First-principles data

At the DFT-r2SCAN level, tetragonal CaMn₂Si₂C [P4/mmm, No. 123] shows a Re(ε) at 633 nm of -1.2 and an imaginary part of the dielectric function at 633 nm of 22.